Computed values

According to r²SCAN, Sr20Ta8O39 [No. 1] has an atomic volume of 15.0 A^3/atom.

According to r2SCAN+rVV10, arsenic at the sulfur position (As_S) (next to 1 Mn and 2 Nb) in a sheet of NbMn2S6 (1 out of 18) (remark: doubtful) has a net spin magnetic moment per cell of 16.5 μB.